r2SCAN+rVV10 run on monoclinic Ba6S5F [C2/m, #12] finished: absorption of a small sphere in water (400 to 700 nm) = 0.63 μm²/μm³, absorption of a small sphere in water (700 to 1350 nm) = 13 μm²/μm³
r2SCAN run on ZrRuIrSn [I-4m2] finished: absorption of a small sphere in water (400 to 700 nm) = 7.7 μm²/μm³, absorption of a small sphere in water (700 to 1350 nm) = 4.6 μm²/μm³
r2SCAN run on hexagonal Sr6Sn2Si [P-62m, #189] finished: absorption of a small sphere in water (400 to 700 nm) = 19 μm²/μm³, absorption of a small sphere in water (700 to 1350 nm) = 2.2 μm²/μm³
r2SCAN run on tetragonal SrMg2In4 [I4/mmm, #139] finished: absorption of a small sphere in water (400 to 700 nm) = 11 μm²/μm³, absorption of a small sphere in water (700 to 1350 nm) = 3.5 μm²/μm³
r2SCAN run on Sc2RuInC [P4/mmm] finished: absorption of a small sphere in water (400 to 700 nm) = 15 μm²/μm³, absorption of a small sphere in water (700 to 1350 nm) = 6.2 μm²/μm³
r2SCAN run on orthorhombic Sc6Ni2Ga [Immm, #71] finished: absorption of a small sphere in water (400 to 700 nm) = 18 μm²/μm³, absorption of a small sphere in water (700 to 1350 nm) = 4.9 μm²/μm³
r2SCAN run on hexagonal Sc3SiN2 [P63/mmc, #194] finished: absorption of a small sphere in water (400 to 700 nm) = 23 μm²/μm³, absorption of a small sphere in water (700 to 1350 nm) = 5.8 μm²/μm³
r2SCAN run on tetragonal LaIrPtGa2 [P4/nmm, #129] finished: absorption of a small sphere in water (400 to 700 nm) = 17 μm²/μm³, absorption of a small sphere in water (700 to 1350 nm) = 5.6 μm²/μm³
r2SCAN run on rhombohedral Ta6C3N [R3, #146] finished: absorption of a small sphere in water (400 to 700 nm) = 13 μm²/μm³, absorption of a small sphere in water (700 to 1350 nm) = 4.2 μm²/μm³
r2SCAN+rVV10 run on tetragonal La5Bi4As [I4/mmm, #139] finished: absorption of a small sphere in water (400 to 700 nm) = 10 μm²/μm³, absorption of a small sphere in water (700 to 1350 nm) = 4.8 μm²/μm³
r2SCAN run on MgCu2In2 [P-3m1] finished: absorption of a small sphere in water (400 to 700 nm) = 7.0 μm²/μm³, absorption of a small sphere in water (700 to 1350 nm) = 6.1 μm²/μm³
r2SCAN+rVV10 run on CaIn2Bi5 [I4/mmm] finished: absorption of a small sphere in water (400 to 700 nm) = 11 μm²/μm³, absorption of a small sphere in water (700 to 1350 nm) = 2.2 μm²/μm³
r2SCAN run on Y5Pt2Bi [I4/mcm] finished: absorption of a small sphere in water (400 to 700 nm) = 19 μm²/μm³, absorption of a small sphere in water (700 to 1350 nm) = 6.5 μm²/μm³
r2SCAN run on tetragonal La2CoCuN [P4/mmm, #123] finished: absorption of a small sphere in water (400 to 700 nm) = 21 μm²/μm³, absorption of a small sphere in water (700 to 1350 nm) = 6.6 μm²/μm³
r2SCAN run on Y5Cu4In [P4/mmm] finished: absorption of a small sphere in water (400 to 700 nm) = 21 μm²/μm³, absorption of a small sphere in water (700 to 1350 nm) = 8.8 μm²/μm³
r2SCAN run on orthorhombic Sr2Rh2ZnGa [Ibam, #72] finished: absorption of a small sphere in water (400 to 700 nm) = 21 μm²/μm³, absorption of a small sphere in water (700 to 1350 nm) = 5.1 μm²/μm³
r2SCAN run on orthorhombic HfRh6Ga5 [Cmmm, #65] finished: absorption of a small sphere in water (400 to 700 nm) = 12 μm²/μm³, absorption of a small sphere in water (700 to 1350 nm) = 5.8 μm²/μm³
r2SCAN run on hexagonal MgAg5 [P-62m, #189] finished: absorption of a small sphere in water (400 to 700 nm) = 22 μm²/μm³, absorption of a small sphere in water (700 to 1350 nm) = 1.4 μm²/μm³
r2SCAN run on orthorhombic Sr2Pt2Ag [Immm, #71] finished: absorption of a small sphere in water (400 to 700 nm) = 18 μm²/μm³, absorption of a small sphere in water (700 to 1350 nm) = 9.2 μm²/μm³
r2SCAN run on tetragonal Ba2Zn4Sn3Ge [P-4m2, #115] finished: absorption of a small sphere in water (400 to 700 nm) = 12 μm²/μm³, absorption of a small sphere in water (700 to 1350 nm) = 6.4 μm²/μm³
r2SCAN run on hexagonal SrCu6Si4 [P-6m2, #187] finished: absorption of a small sphere in water (400 to 700 nm) = 19 μm²/μm³, absorption of a small sphere in water (700 to 1350 nm) = 3.8 μm²/μm³
r2SCAN run on tetragonal LaPtZnAl2 [P4/nmm, #129] finished: absorption of a small sphere in water (400 to 700 nm) = 20 μm²/μm³, absorption of a small sphere in water (700 to 1350 nm) = 4.8 μm²/μm³
r2SCAN run on rhombohedral Mg2Ag2Zn15 [R-3m, #166] finished: absorption of a small sphere in water (400 to 700 nm) = 7.4 μm²/μm³, absorption of a small sphere in water (700 to 1350 nm) = 2.7 μm²/μm³
r2SCAN run on tetragonal Ca2Rh4InAs3 [P-4m2, #115] finished: absorption of a small sphere in water (400 to 700 nm) = 24 μm²/μm³, absorption of a small sphere in water (700 to 1350 nm) = 5.6 μm²/μm³
r2SCAN run on Ba2Pd4As3P [P-4m2] finished: absorption of a small sphere in water (400 to 700 nm) = 29 μm²/μm³, absorption of a small sphere in water (700 to 1350 nm) = 6.8 μm²/μm³
r2SCAN run on orthorhombic TiPd5 [Cmmm, #65] finished: absorption of a small sphere in water (400 to 700 nm) = 9.1 μm²/μm³, absorption of a small sphere in water (700 to 1350 nm) = 3.1 μm²/μm³
r2SCAN run on tetragonal ScZrCoRu [P4mm, #99] finished: absorption of a small sphere in water (400 to 700 nm) = 11 μm²/μm³, absorption of a small sphere in water (700 to 1350 nm) = 5.1 μm²/μm³
r2SCAN run on cubic PdAuZnGa [F-43m, #216] finished: absorption of a small sphere in water (400 to 700 nm) = 28 μm²/μm³, absorption of a small sphere in water (700 to 1350 nm) = 1.3 μm²/μm³
r2SCAN run on trigonal BaAgAu2Ga2 [P-3m1, #164] finished: absorption of a small sphere in water (400 to 700 nm) = 20 μm²/μm³, absorption of a small sphere in water (700 to 1350 nm) = 3.6 μm²/μm³
r2SCAN run on monoclinic BaPtSi4 [C2/m, #12] finished: absorption of a small sphere in water (400 to 700 nm) = 12 μm²/μm³, absorption of a small sphere in water (700 to 1350 nm) = 3.7 μm²/μm³
r2SCAN run on CrMnB4 [Immm] finished: absorption of a small sphere in water (400 to 700 nm) = 13 μm²/μm³, absorption of a small sphere in water (700 to 1350 nm) = 5.8 μm²/μm³
r2SCAN run on SrPdGa3 [Cmcm] finished: absorption of a small sphere in water (400 to 700 nm) = 21 μm²/μm³, absorption of a small sphere in water (700 to 1350 nm) = 4.8 μm²/μm³